PBEsol run on BiRu2AsO6 in R3 finished: unit cell volume (hexagonal axes) = 346.0 Å³, number of atoms in the cell = 30
SCAN run on Al2GaN6Sc3 in Cm finished: unit cell volume (24 atoms) = 291.4 Å³, volume per atom = 12.14 Å³
r2SCAN+rVV10 run on AlI3 in P2_1/c finished: unit cell volume = 654.9 Å³, number of formula units Z = 4
r2SCAN run on BaPdO3 in P6322 finished: unit cell volume = 170.8 Å³, number of formula units Z = 2